Calculated properties

LiGaW2O8 (P2/c) was studied in DFT-r2SCAN, where its r.m.s. amplitude of vibration of tungsten parallel to the a axis at 298 K equals 0.068 Å, its √⟨u_b²⟩ of W at 298 K equals 0.061 Å, its u_rms of W along c at 298 K equals 0.056 Å, its r.m.s. amplitude of vibration of oxygen parallel to the a axis at 298 K equals 0.080 Å, its √⟨u_b²⟩ of O at 298 K equals 0.081 Å and its u_rms of O along c at 298 K equals 0.076 Å. tetragonal Ga3Pd4Y2Ge (P-4m2, tetragonal) was studied in HSEsol, where its DOS near EF (about ±0.4 eV) equals 0.390 states/eV per atom. A La-for-Hf substitution paired with a Mg-for-Hf substitution in ordered Hf0.5Zr0.5O2 (Pc, monoclinic) (an ordered alloy) was studied in PBE0, where its charge-state transition level (0/1−) referenced to the VBM equals 1.30 eV and its charge-state transition level (1−/3−) referenced to the VBM equals 2.10 eV. Within r2SCAN+U, triclinic V4CoNiO12 (P1, triclinic) is found to have a spin splitting between the valence band edges of 0.38 eV and a width of the fully spin-polarized energy window above the CBM of 0.03 eV. Within DFT-HSE06, rhombohedral GaTlNa2F6 (R3, rhombohedral) is found to have a calculated minimum direct energy gap of 6.04 eV, a calculated fundamental gap including spin–orbit effects of 5.62 eV and a calculated minimum direct band gap with spin-orbit coupling of 5.86 eV. Within DFT-r2SCAN, monoclinic Ga2Zn3Ca2 (C2/m, monoclinic) is found to have a Ga NQCC (absolute value) of 25.6 MHz and a highest zero-field quadrupole resonance frequency of the Ga nuclei of 14.7 MHz. orthorhombic InCu5Sc6 (Cmmm, orthorhombic) was studied in DFT-r2SCAN, where its optical absorption per unit volume of a small spherical particle in water between 400 and 700 nm equals 22 μm²/μm³ and its optical absorption per unit volume of a small spherical particle in water between 700 and 1350 nm equals 10 μm²/μm³. Within DFT-PBEsol, monoclinic NbSr4Sb3O14 (Cm, monoclinic) is found to have a unit-cell edge length a of 27.45 Å, a lattice parameter b of 3.955 Å, a c lattice constant of 5.683 Å, a ρ of 5.559 g/cm^3, a nearest-neighbor distance averaged over all atoms of 2.045 Å and a β angle of the conventional unit cell of 90.03 deg. tetragonal Mo2Ta3Ti (P4/mmm, tetragonal) was studied in DFT-r2SCAN, where its Ti 3d partial density of states at the Fermi level per eV per Ti atom equals 1.53, its Ta 5d partial density of states at the Fermi level per eV per Ta atom equals 0.74 and its Mo 4d partial density of states at the Fermi level per eV per Mo atom equals 0.73. A N-for-O substitution in tetragonal Zr3SiO8 (I-42m, tetragonal) (site 8i at 0.2 0.2 0.42, in the growth that favours it most) was studied in r2SCAN with HSE06 band edges, where its formation energy (charge +3, Fermi level at VBM) equals -2.58 eV, its formation energy (charge +2, Fermi level at VBM) equals -1.20 eV, its formation energy (charge 0, Fermi level at VBM) equals 2.35 eV and its formation energy (charge -1, Fermi level at VBM) equals 4.24 eV. rhombohedral Ba8As3PBr4 (R-3m, rhombohedral) was studied in r2SCAN+rVV10, where its convex hull distance ΔE_hull equals 1 meV atom⁻¹, its cohesive energy equals 4.16 eV per atom and its ρ equals 4.60 g/cm^3. Within DFT-r2SCAN, tetragonal PbPd2Ho2 (P4/mbm, tetragonal) is found to have an electronic density of states at the Fermi level N(EF) of 0.53 per eV per atom. In2GaAlP4 (R3m) (on the lattice of In2GaAlAs4) was studied in evGW0@PBEsol, where its calculated E_gap equals 1.19 eV. In the lab, unstrained Al0.25Ga0.25In0.5P (alloy, F-43m) shows a band gap of 2.25 eV (disordered alloy, at direct-indirect crossover composition). UFeSi (Pnma) was studied in DFT-HSE06, where its calculated E_gap equals 0.00 eV. a-SiO2 with a W3Os overlayer was studied in r2SCAN with HSE06 band edges (remark: a learned potential made the glass; doubtful), where its p-type Schottky barrier equals 4.98 eV. Within DFT-r2SCAN, tetragonal Pt3PdBa2Ge4 (P-4m2, tetragonal) is found to have an ε″ (interband, 3 eV) of 6.5 and an ε″ (interband, 5 eV) of 6.7. monoclinic SbB3N4 (Cm, monoclinic) was studied in PET-OMat-S (machine-learned potential), where its atomic volume equals 10.1 Å^3/atom. Within r2SCAN+SOC, tetragonal CrTi2Si2 (P4/mbm, tetragonal) is found to have a net spin magnetization of 0.09 T. Within DFT-HSE06, orthorhombic UBaSi2O8(010) (Cmcm, orthorhombic) (terminated by O over Ba, from the bulk band edges) is found to have a VBM depth below vacuum of 7.74 eV. tetragonal Sc4PS3 (I4/mmm, tetragonal) was studied in DFT-r2SCAN, where its plasma energy equals 5.05 eV, its RMS Fermi velocity equals 6.65 ×10⁵ m/s, its bulk resistivity × electron mean free path equals 13.5 ×10⁻¹⁶ Ω m², its smallest principal plasma frequency equals 3.20 eV, its maximum plasma frequency equals 5.75 eV and its resistivity–mean free path product along the best axis equals 10.5 ×10⁻¹⁶ Ω m². Within r2SCAN+rVV10 with HSE06 band edges, F-43m NbFeSb(110) on P21/c Pb2O3(10-1) is found to have a valence band offset Ev(film) − Ev(substrate) of 1.11 eV and a conduction band offset Ec(film) − Ec(substrate) of 0.38 eV. O vacancy in Li6Ho(BO3)3 (P21/c) (site 4e at 0.41 0.55 0.32) was studied in DFT-HSE06 (remark: 4f levels left out), where its charge-state transition level (2+/1+) referenced to the VBM equals 3.15 eV, its charge-state transition level (2+/1+) under the CBM equals 3.44 eV, its charge-state transition level (1+/0) referenced to the VBM equals 3.35 eV, its charge-state transition level (1+/0) under the CBM equals 3.24 eV, its charge-state transition level (0/1−) referenced to the VBM equals 6.19 eV and its charge-state transition level (0/1−) under the CBM equals 0.40 eV. monoclinic Sn4CdZnO6 (Pm, monoclinic) was studied in MACE-MPA-0 (machine-learned potential), where its ΔEf equals -1.30 eV per atom. Within DFT-r2SCAN, rhombohedral YDy3Se6 (R-3, rhombohedral) is found to have a ρ of 5.99 g/cm^3 and a signed distance to the hull of all other phases (positive above) of 51 meV atom⁻¹. rhombohedral Ga2ZnAuSc4 (R-3m, rhombohedral) was studied in DFT-r2SCAN, where its atomic volume equals 18.9 Å^3/atom. Within r2SCAN+rVV10 with HSE06 band edges, a film of cubic Sc2O3(100) on monoclinic ScNbO4(010) is found to have a valence band offset Ev(film) − Ev(substrate) of 0.28 eV and a conduction band offset Ec(film) − Ec(substrate) of 0.83 eV. Within r2SCAN+SOC, holes in monoclinic SnBS3 (P2_1/c, monoclinic) is found to have a thermoelectric power (TEP) at 300 K with doping of 1e+18 per cubic centimetre of 672 uV/K, a thermoelectric power (TEP) at 300 K with doping of 1e+19 per cubic centimetre of 474 uV/K, a thermoelectric power (TEP) at 300 K with doping of 1e+20 per cubic centimetre of 278 uV/K and a thermoelectric power (TEP) at 300 K with doping of 1e+21 per cubic centimetre of 100 uV/K. LiBa2LuH4O2 (P4/mmm) was studied in DFT-r2SCAN, where its net spin moment equals 0.00 Bohr magnetons per atom. Within DFT-r2SCAN, Ca2W2N5 (C2/m) is found to have a real relative permittivity (n² − k²) at 633 nm of 4.7 and a dielectric loss factor ε″ at 633 nm wavelength of 4.8. tetragonal Rh4NiCa2Sb3 (P-4m2, tetragonal) was studied in DFT-r2SCAN, where its Ni NQCC (absolute value) equals 2.04 MHz and its highest zero-field quadrupole resonance frequency of the Ni nuclei equals 1.02 MHz. Within DFT-r2SCAN, Rb3KSb2O5 (Cm) is found to have an effective electron mass at 12° to the [101] direction of 0.86 mₑ, an electron effective mass me* along the b direction of 2.1 mₑ and an effective mass of electrons at an angle of 21° to the crystallographic c axis of 4.1 mₑ. Within DFT-r2SCAN, interstitial N in Nb3SiC (Cmcm) is found to have a binding energy (BE) of one additional N atom of -0.32 eV, a volume change on inserting one N atom of 8.6 Å³ and a ΔM_tot of the cell on adding one N atom of 0.00 Bohr magnetons.